First-principles data

Mg6In12Ga (space group R-3) / DFT (r2SCAN) / unit cell volume (hexagonal axes, Z = 3) 1379 Å³ / volume per atom 24.19 Å³
TiTe5 (space group Cmmm, orthorhombic) / DFT-PBEsol / unit cell volume 338.8 Å³ / number of formula units Z 2
KAs4O6Br (space group P6/mmm, hexagonal) / DFT (r2SCAN) / unit cell volume 216.9 Å³ / number of formula units Z 1
CsRb3P2I10 (space group Pmm2) / DFT (r2SCAN) / unit cell volume 741.1 Å³ / number of formula units Z 1
Fe2CoSi (space group I-4m2) / SOGGA11 / unit cell volume 91.80 Å³ / number of atoms in the cell 8
Hf3ScB8 (space group P6/mmm) / DFT-PBEsol / unit cell volume (12 atoms) 116.9 Å³
NaCaAs (space group F-43m, cubic) / DFT (LDA) / unit cell volume (Z = 4) 312.3 Å³ / volume per atom 26.02 Å³
Li4UO5 (space group I4/m, tetragonal) / r2SCAN+U / unit cell volume (20 atoms) 199.0 Å³
Mg2Zn5Te7 (space group R3m, rhombohedral) / DFT (r2SCAN) / unit cell volume (hexagonal axes, 42 atoms) 1260 Å³
Sr2PtHfO6 (space group P2_1/c, monoclinic) / DFT (r2SCAN) / unit cell volume 259.0 Å³ / number of formula units Z 2
La2HfSe5 (space group Pnma) / r2SCAN+rVV10 / unit cell volume 787.5 Å³ / number of atoms in the cell 32 / volume per atom 24.61 Å³
calcium-ferrite-type CaGa2O4 (space group Pnma) / hybrid DFT (HSE06) / unit cell volume (Z = 4) 287.3 Å³ / volume per atom 10.26 Å³
ScSbSe2 (space group Pm, monoclinic) / r2SCAN+rVV10 / unit cell volume (Z = 5) 534.4 Å³
PbZn3Se2Te2 (space group R3m, rhombohedral) / r2SCAN+rVV10 / unit cell volume (hexagonal axes) 680.2 Å³ / number of atoms in the cell 24 / volume per atom 28.34 Å³
GdPd9P5 (space group P6_3/mmc, hexagonal) / PBE+U / unit cell volume 509.4 Å³ / number of atoms in the cell 30
Rb2K2Zn2SiGe (space group Amm2, orthorhombic) / hybrid DFT (HSE06) / unit cell volume 536.5 Å³ / number of formula units Z 2
PbIn2S4 (space group Pnma, orthorhombic) / DFT (r2SCAN) / unit cell volume 632.5 Å³ / number of atoms in the cell 28
Y6Co2Sn (space group Immm) / DFT (r2SCAN) / unit cell volume 927.4 Å³ / number of formula units Z 4
VW3Mo8 (space group Immm, orthorhombic) / DFT (r2SCAN) / unit cell volume 372.2 Å³ / number of formula units Z 2
Ga3AsSb2 (space group Pmm2, orthorhombic) / DFT-PBEsol / unit cell volume 318.3 Å³ / number of atoms in the cell 12 / volume per atom 26.52 Å³
black dioptase (CuSiO3) (space group R-3, rhombohedral) / r2SCAN+U / unit cell volume (hexagonal axes) 1405 Å³ / number of formula units Z 18
Th3O4Se2 (space group I4/mmm) / DFT (r2SCAN) / unit cell volume 318.4 Å³ / number of formula units Z 2 / volume per atom 17.69 Å³
Cr4ZrN5 (space group I4/m, tetragonal) / DFT (r2SCAN) / unit cell volume 193.8 Å³ / number of formula units Z 2
Ge3Si (space group C2/m) / DFT (r2SCAN) / unit cell volume (16 atoms) 353.0 Å³
ordered CaSe0.8Te0.2 (space group I4/m, tetragonal) / hybrid DFT (HSE06) / unit cell volume (20 atoms) 549.7 Å³ / volume per atom 27.48 Å³
2-MnP4 (space group P-1) / PBE0 / unit cell volume 142.5 Å³ / number of formula units Z 2 / volume per atom 14.25 Å³
SnReS3Se (space group P3m1) / rev-vdW-DF2 / unit cell volume 127.6 Å³ / number of atoms in the cell 6
CaMgNi4 (space group F-43m, cubic) / DFT (r2SCAN) / unit cell volume (Z = 4) 335.0 Å³
ThCdNAs (space group R-3m) / r2SCAN+rVV10 / unit cell volume (hexagonal axes, 24 atoms) 495.9 Å³ / volume per atom 20.66 Å³
Na2CaV4O12 (space group P4/nbm) / DFT (r2SCAN) / unit cell volume (38 atoms) 529.7 Å³
LuMnRh2 (space group Pmmm, orthorhombic) / PET-OMat-S (machine-learned potential) / unit cell volume 65.23 Å³ / number of atoms in the cell 4
Nb2NiS4 (space group Pnnm) / DFT (r2SCAN) / unit cell volume (14 atoms) 232.8 Å³